Calculated properties

DFT-PBEsol predicts that ordered Cd0.5Hg0.5S (No. 160) has a V/N of 25.1 Å³/atom.

r2SCAN+U gives MoTcF7 (No. 65) a ρ_calc of 4.25 g/cm3.

DFT-PBE predicts that RhAl (No. 166) has a V/N of 13.5 Å³/atom.

r2SCAN+D4 predicts that POBr3 (Pnma) has a ρ_calc of 3.39 g/cm3 and an energy relative to competing phases of 1 meV/atom. In the lab, POBr3 (phase not stated) shows a density of 3.428 g/cm³ (90 K).